DFT results

formula & symmetry & functional & result \\
\hline
Ni$_{4}$Si$_{4}$U$_{3}$ & Immm & DFT-r2SCAN & U-site μ$_{spin}$ magnitude (incl. SOC) 1.86 Bohr magnetons \\
CeLi$_{3}$Pu$_{2}$Se$_{6}$ & C2/m & DFT-r2SCAN & Ce-site μ$_{spin}$ magnitude (incl. SOC) 1.00 Bohr magnetons; Pu-site μ$_{spin}$ magnitude (incl. SOC) 4.64 Bohr magnetons \\
Rb2WBr4F2 & C2/m & r2SCAN+U+rVV10 & W-site μ$_{spin}$ magnitude (incl. SOC) 0.85 Bohr magnetons \\
CaCrIO$_{2}$ & C2/m & r2SCAN+U & Cr-site μ$_{spin}$ magnitude (incl. SOC) 2.31 Bohr magnetons \\
GeScTa & P4/nmm & DFT-r2SCAN & Sc-site μ$_{spin}$ magnitude (incl. SOC) 0.26 Bohr magnetons; total spin magnetic moment with spin-orbit coupling 0.59 μB per formula unit \\
FeO$_{8}$PaSi$_{2}$ & I$\bar{4}$m2 & r2SCAN+U & Fe-site μ$_{spin}$ magnitude (incl. SOC) 4.15 Bohr magnetons \\